| Crystal | Space group | Method | Remark | Result |
|---|---|---|---|---|
| ScHf3Zr2 | P-62m, hexagonal | DFT-PBEsol | - | cell volume V (Z = 1) 132.1 Å³ |
| Mg2CdZnO4 | Cmmm | DFT-PBEsol | - | cell volume V (16 atoms) 167.5 Å³ |
| Ti3TaIn2 | P4/mmm, tetragonal | r²SCAN-L | - | cell volume V 111.8 Å³; number of atoms in the cell 6; volume per atom 18.63 Å³ |
| ordered AlAs0.375Sb0.625 | R3m, rhombohedral | PET-MAD-S 1.6 (machine-learned potential) | - | cell volume V (hexagonal axes) 1295 Å³; number of atoms in the cell 48; volume per atom 26.98 Å³ |
| Sr5Nb2V2O15 | P3m1, trigonal | DFT-HSE06 | - | cell volume V (24 atoms) 299.8 Å³; volume per atom 12.49 Å³ |
| TiW2Al9 | Fmmm, orthorhombic | PET-OMAD-S (machine-learned potential) | - | cell volume V 717.7 Å³; number of formula units Z 4 |
| La2InGa | P4/mmm, tetragonal | DFT-HSE06 | - | cell volume V 115.2 Å³; number of formula units Z 1; volume per atom 28.79 Å³ |
| nickel(II) telluride | P4/nmm, tetragonal | r²SCAN+rVV10 | - | cell volume V (4 atoms) 83.32 Å³ |
| BaFe3(PO4)3 | Imma, orthorhombic | r²SCAN+U | - | cell volume V (76 atoms) 950.0 Å³ |
| YNi4Sn | Cmmm | AM05 | - | cell volume V (12 atoms) 177.1 Å³; volume per atom 14.76 Å³ |
| Pb2BiVO6 | P4/mmm, tetragonal | DFT-PBEsol | not the ground state | cell volume V 140.3 Å³; number of formula units Z 1 |
| Fe5Si | P-3m1, trigonal | DFT-r2SCAN | - | cell volume V (Z = 1) 68.76 Å³; volume per atom 11.46 Å³ |
| V4Cd5O12 | C2/c, monoclinic | DFT-PBEsol | - | cell volume V (84 atoms) 1026 Å³ |
| zinc blende ZnTe | - | DFT-r2SCAN | - | cell volume V (8 atoms) 228.6 Å³ |
| Bi2Sb4O8Se | P-1, triclinic | MACE-MPA-0 (machine-learned potential) | - | cell volume V (Z = 1) 314.1 Å³ |
| TiAuAl | P63/mmc | r²SCAN+rVV10 | - | cell volume V 97.32 Å³; number of formula units Z 2 |
| TiRhCu2 | P4/mmm | DFT-r2SCAN | - | cell volume V (4 atoms) 52.20 Å³; volume per atom 13.05 Å³ |
| Nb8CrRh23 | P4/mmm, tetragonal | DFT-r2SCAN | - | cell volume V 463.0 Å³; number of atoms in the cell 32 |
| AlAs | Pa-3 | r²SCAN+D4 | - | cell volume V 334.9 Å³; number of atoms in the cell 16 |
| SrCa3O4 | P-43m, cubic | MACE-MPA-0 (machine-learned potential) | - | cell volume V 155.8 Å³; number of formula units Z 1 |
| La2Cu2GeSn | P-6m2 | DFT (LDA) | - | cell volume V 132.5 Å³; number of formula units Z 1 |
| Ca2FeCoO5 | Cc, monoclinic | PBE+U | - | cell volume V 452.9 Å³; number of formula units Z 4 |
| VMoAlGe3 | Cm, monoclinic | DFT-r2SCAN | - | cell volume V (24 atoms) 354.1 Å³ |
| Cu2GaBSe4 | I-4, tetragonal | DFT-r2SCAN | - | cell volume V 308.6 Å³; number of atoms in the cell 16 |